Calculated properties

[DFT-PBEsol] BaCaMgAu2 (I-4m2, tetragonal): density of states within about 0.4 eV of the Fermi energy = 0.626 states/eV per atom
[HSE12] CaLaTeSe (P4/mmm, tetragonal), 1 + 1 superlattice: density of states within about 0.4 eV of the Fermi energy = 0.287 states/eV per atom